DFT results

Task: estimate the DFT-r2SCAN result for Cu2Ge2AsP3 (space group C2).
Answer: product of resistivity and electron mean free path along the least favourable axis 16.5 ×10⁻¹⁶ Ω m²

Q: What does DFT-r2SCAN give for ScZrCSe (space group P63mc)?
A: The product of resistivity and electron mean free path along the least favourable axis is 129 ×10⁻¹⁶ Ω m².

Q: What does DFT-r2SCAN give for FeIr4CuGa2 (space group P4/mmm)?
A: The product of resistivity and electron mean free path along the least favourable axis is 14.3 ×10⁻¹⁶ Ω m² and the spin polarization of the current is 50 %.

Q: What does r2SCAN+U give for Li4FePtO6 (space group C2)?
A: The product of resistivity and electron mean free path along the least favourable axis is 71.3 ×10⁻¹⁶ Ω m² and the spin polarization of the current is 100 %.

Task: estimate the DFT-r2SCAN result for Mn5Ir (space group C2/m).
Answer: product of resistivity and electron mean free path along the least favourable axis 24.9 ×10⁻¹⁶ Ω m²

Task: estimate the r2SCAN+U+rVV10 result for Tl2AgCuCl6 (space group I4/mmm).
Answer: product of resistivity and electron mean free path along the least favourable axis 81.7 ×10⁻¹⁶ Ω m²

Task: estimate the DFT-r2SCAN result for Sr8Pd2Ga (space group Cm).
Answer: product of resistivity and electron mean free path along the least favourable axis 77.5 ×10⁻¹⁶ Ω m² and spin polarization of the current -46 %

Q: What does DFT-r2SCAN give for Hf2Ni7 (space group C2/m)?
A: The product of resistivity and electron mean free path along the least favourable axis is 13.3 ×10⁻¹⁶ Ω m².

Task: estimate the DFT-r2SCAN result for FeCo2B (space group Pnma).
Answer: product of resistivity and electron mean free path along the least favourable axis 21.5 ×10⁻¹⁶ Ω m² and spin polarization of the current 60 %

Task: estimate the DFT-r2SCAN result for TaCoAu (space group Cmcm).
Answer: product of resistivity and electron mean free path along the least favourable axis 47.8 ×10⁻¹⁶ Ω m²

Q: What does DFT-r2SCAN give for ordered HfGa1.5Al0.5 (space group Cmmm)?
A: The product of resistivity and electron mean free path along the least favourable axis is 25.3 ×10⁻¹⁶ Ω m².

Task: estimate the DFT-r2SCAN result for Pd2CuZn (space group P4/mmm).
Answer: product of resistivity and electron mean free path along the least favourable axis 16.3 ×10⁻¹⁶ Ω m²

Q: What does r2SCAN+U+rVV10 give for NaAg2MnBr6 (space group R3)?
A: The product of resistivity and electron mean free path along the least favourable axis is 46.7 ×10⁻¹⁶ Ω m² and the spin polarization of the current is 19 %.

Q: What does DFT-r2SCAN give for MgAg12Al3 (space group P4/mmm)?
A: The product of resistivity and electron mean free path along the least favourable axis is 11.1 ×10⁻¹⁶ Ω m².

Q: What does DFT-r2SCAN give for Mg2Ir5InSi2 (space group P4/mbm)?
A: The product of resistivity and electron mean free path along the least favourable axis is 41.2 ×10⁻¹⁶ Ω m².

Q: What does DFT-r2SCAN give for CrRhPt2 (space group P4/mmm)?
A: The product of resistivity and electron mean free path along the least favourable axis is 5.78 ×10⁻¹⁶ Ω m² and the spin polarization of the current is 36 %.

Task: estimate the DFT-r2SCAN result for LaCoZn (space group C2/m).
Answer: product of resistivity and electron mean free path along the least favourable axis 45.6 ×10⁻¹⁶ Ω m²

Q: What does DFT-r2SCAN give for TaCuSi2 (space group P4/nmm)?
A: The product of resistivity and electron mean free path along the least favourable axis is 43.0 ×10⁻¹⁶ Ω m².

Task: estimate the DFT-r2SCAN result for Ta3Sn (space group P4/mmm).
Answer: product of resistivity and electron mean free path along the least favourable axis 13.5 ×10⁻¹⁶ Ω m²

Task: estimate the DFT-r2SCAN result for Nb2Co2Zn (space group P4/mbm).
Answer: product of resistivity and electron mean free path along the least favourable axis 24.3 ×10⁻¹⁶ Ω m²

Q: What does DFT-r2SCAN give for Y3In2Al (space group P4/mmm)?
A: The product of resistivity and electron mean free path along the least favourable axis is 29.3 ×10⁻¹⁶ Ω m².

Q: What does DFT-r2SCAN give for SrAuZn2In (space group Imm2)?
A: The product of resistivity and electron mean free path along the least favourable axis is 16.6 ×10⁻¹⁶ Ω m².

Q: What does DFT-r2SCAN give for Ca2NiIr3Sn4 (space group P-4m2)?
A: The product of resistivity and electron mean free path along the least favourable axis is 34.5 ×10⁻¹⁶ Ω m² and the spin polarization of the current is 15 %.

Task: estimate the DFT-r2SCAN result for HfRh3Ge2 (space group P63/mmc).
Answer: product of resistivity and electron mean free path along the least favourable axis 51.8 ×10⁻¹⁶ Ω m²

Task: estimate the DFT-r2SCAN result for ZrTa6C3S6 (space group C2/m).
Answer: product of resistivity and electron mean free path along the least favourable axis 44.3 ×10⁻¹⁶ Ω m²

Q: What does DFT-r2SCAN give for Y4Ni3Pt (space group Pm)?
A: The product of resistivity and electron mean free path along the least favourable axis is 25.5 ×10⁻¹⁶ Ω m².

Task: estimate the DFT-r2SCAN result for Pd5AgGa3 (space group P63/mcm).
Answer: product of resistivity and electron mean free path along the least favourable axis 14.6 ×10⁻¹⁶ Ω m²

Q: What does DFT-r2SCAN give for Nb2Pt (space group P42/mnm)?
A: The product of resistivity and electron mean free path along the least favourable axis is 25.2 ×10⁻¹⁶ Ω m².

Task: estimate the r2SCAN+rVV10 result for VS2 (space group R-3m).
Answer: product of resistivity and electron mean free path along the least favourable axis 863 ×10⁻¹⁶ Ω m² and spin polarization of the current -21 %

Task: estimate the DFT-r2SCAN result for MgPtAu (space group Cmcm).
Answer: product of resistivity and electron mean free path along the least favourable axis 14.9 ×10⁻¹⁶ Ω m²

Task: estimate the r2SCAN+rVV10 result for Ba2GaGeTe5 (space group Cmc21).
Answer: product of resistivity and electron mean free path along the least favourable axis 486 ×10⁻¹⁶ Ω m²

Task: estimate the DFT-r2SCAN result for La4Pd12P (space group I4mm).
Answer: product of resistivity and electron mean free path along the least favourable axis 31.1 ×10⁻¹⁶ Ω m²